First-principles data

We ran r2SCAN on the (10-11) facet of intermetallic SrAg<sub>5</sub> in P6/mmm, No. 191 (outermost layer half a layer of Ag, subsurface Ag and Ag and, on the other side, outermost layer half a layer of Ag, subsurface SrAg<sub>2</sub>) and found that its mean surface energy is 0.88 J/m² and its mean tensile surface stress averaged over directions is 0.7 N/m.
We ran r2SCAN on the (0001) facet of intermetallic YPt<sub>2</sub>In in P6<sub>3</sub>/mmc, No. 194 (outermost layer half a layer of Pt, subsurface In and, on the other side, outermost layer half a layer of Pt, subsurface Y) and found that its mean surface energy is 1.32 J/m² and its mean tensile surface stress averaged over directions is 1.4 N/m.
When the (111) surface of cubic Laves phase LuAl2 in Fd-3m (ending in Lu over Al and, on the other side, ending in 3 Al over Lu) is calculated with r2SCAN, the mean surface energy is 1.43 J/m² and the mean tensile surface stress averaged over directions is 1.4 N/m.
When the (001) facet of CuV<sub>3</sub>O<sub>8</sub> (copper vanadium oxide) in P-1, No. 2 (outermost layer Cu, subsurface O and, on the other side, outermost layer O, subsurface O and V) is calculated with r2SCAN, the mean surface energy is 0.63 J/m², the empty surface states below conduction bottom is 0.15 eV and the mean tensile surface stress averaged over directions is -0.9 N/m.
When the (0001) surface of La3Ni13B2 in P6/mmm (ending in 2 Ni over La and, on the other side, ending in 3 Ni over LaB2) is calculated with r2SCAN, the mean surface energy is 1.72 J/m² and the mean tensile surface stress averaged over directions is 1.2 N/m.
When the (0001) facet of Pr<sub>3</sub>TiSb<sub>5</sub> (praseodymium titanium antimonide) in P6<sub>3</sub>/mcm, No. 193 (outermost layer TiSb<sub>2</sub>, subsurface Pr<sub>3</sub>Sb<sub>3</sub> and, on the other side, outermost layer Pr<sub>3</sub>Sb<sub>3</sub>, subsurface TiSb<sub>2</sub>) is calculated with r2SCAN+rVV10, the mean surface energy is 1.06 J/m² and the mean tensile surface stress averaged over directions is 0.3 N/m.
When the (0001) facet of VFe<sub>4</sub>AlSi<sub>2</sub> (vanadium iron aluminum silicide) in R-3m, No. 166 (outermost layer Al, subsurface Fe and, on the other side, outermost layer Fe, subsurface Si) is calculated with r2SCAN, the mean surface energy is 3.11 J/m² and the mean tensile surface stress averaged over directions is 2.7 N/m.
We ran r2SCAN on the (10-11) facet of Ta<sub>4</sub>AlC<sub>3</sub> MAX phase (outermost layer TaAl (out of TaAlC), subsurface Ta, C, TaC (out of Ta<sub>2</sub>C) and C and, on the other side, outermost layer Ta (out of Ta<sub>2</sub>C), subsurface Ta, C (out of TaAlC) and C) and found that its mean surface energy is 2.53 J/m² and its mean tensile surface stress averaged over directions is 2.0 N/m.